Task: estimate the DFT (r2SCAN) result for orthorhombic Sc2PSbO8 (Cmmm).
Answer: cell volume 255.9 Å³ and number of atoms in the cell 24

Q: What does MACE-MPA-0 (machine-learned potential) give for rhombohedral SrNiAuZn (R3m)?
A: The conventional cell volume (hexagonal axes, 12 atoms) is 268.6 Å³ and the volume per atom is 22.38 Å³.

Task: estimate the DFT (r2SCAN) result for rhombohedral Co11Si28 (R-3m).
Answer: cell volume (hexagonal axes) 1584 Å³, number of formula units Z 3 and volume per atom 13.54 Å³

Task: estimate the mBEEF result for monoclinic Li2MgSnTe4 (P2/m).
Answer: unit cell volume 210.2 Å³ and number of atoms in the cell 8

Task: estimate the PET-OMAD-S (machine-learned potential) result for rhombohedral BaSr2Al3Ge3H3 (R3).
Answer: unit-cell volume (hexagonal axes, Z = 3) 699.5 Å³

Q: What does MACE-MPA-0 (machine-learned potential) give for tetragonal SnSiO4 (I4_1/amd)?
A: The cell volume V is 263.2 Å³, the number of formula units Z is 4 and the volume per atom is 10.97 Å³.

Task: estimate the r2SCAN+rVV10 result for rhombohedral antimony tritelluride (R-3m).
Answer: cell volume V (hexagonal axes) 467.6 Å³, number of formula units Z 3 and volume per atom 31.17 Å³

Task: estimate the PET-MAD-S 1.6+D3(BJ) (machine-learned potential) result for trigonal Cd3S2Se (P3m1).
Answer: unit cell volume (Z = 2) 312.4 Å³